Task: estimate the PET-MAD-S 1.6 (machine-learned potential) result for Ge₂SiC (P3m1, no. 156).
Answer: volume of the conventional unit cell (Z = 1) 65.75 Å³ and volume per atom 16.44 Å³